Simulation summary

ZnSc2S4 (Fd-3m, No. 227), scandium self-interstitial (Sc_i), growth conditions giving the lowest defect formation energy by r²SCAN with HSE06 band edges (remark: further charges may be stable) => ΔE_f(q = +3) with the Fermi energy at the VBM -3.02 eV, ΔE_f(q = +2) with the Fermi energy at the VBM -1.89 eV, ΔE_f(q = +1) with the Fermi energy at the VBM -0.57 eV, ΔE_f(q = 0) with the Fermi energy at the VBM 0.98 eV
Ca2MgAs2 (Cmc21, No. 36), aluminum-on-magnesium substitution (Al_Mg), growth conditions giving the lowest defect formation energy by r²SCAN+rVV10 with HSE06 band edges => ΔE_f(q = +1) with the Fermi energy at the VBM -0.82 eV, ΔE_f(q = 0) with the Fermi energy at the VBM 1.06 eV, ΔE_f(q = -1) with the Fermi energy at the VBM 3.29 eV
alpha-PbO2-type GeO2 (Pbcn), interstitial O, in the growth that favours it most by r²SCAN with HSE06 band edges (remark: further charges may be stable) => ΔE_f(q = +1) with the Fermi energy at the VBM 3.97 eV, ΔE_f(q = 0) with the Fermi energy at the VBM 5.56 eV, ΔE_f(q = -1) with the Fermi energy at the VBM 10.24 eV, ΔE_f(q = -2) with the Fermi energy at the VBM 14.25 eV
wolframite-type GaTaO4, nitrogen-on-oxygen substitution (N_O), at (0.27, 0.39, 0.42), Wyckoff 4g, synthesis conditions most conducive to this defect by r²SCAN with HSE06 band edges => ΔE_f(q = +3) with the Fermi energy at the VBM -2.04 eV, ΔE_f(q = +2) with the Fermi energy at the VBM -0.85 eV, ΔE_f(q = 0) with the Fermi energy at the VBM 2.46 eV, ΔE_f(q = -1) with the Fermi energy at the VBM 4.76 eV
CdZn4Se4S (Imm2, No. 44), fluorine-on-sulfur substitution (F_S), growth conditions giving the lowest defect formation energy by r²SCAN with HSE06 band edges => ΔE_f(q = +1) with the Fermi energy at the VBM -0.54 eV, ΔE_f(q = 0) with the Fermi energy at the VBM 1.44 eV, ΔE_f(q = -1) with the Fermi energy at the VBM 2.97 eV
Al7BN8 (Cm, No. 8), nitrogen self-interstitial (N_i), growth conditions giving the lowest defect formation energy by r²SCAN with HSE06 band edges (remark: further charges may be stable) => ΔE_f(q = -3) with the Fermi energy at the VBM 13.53 eV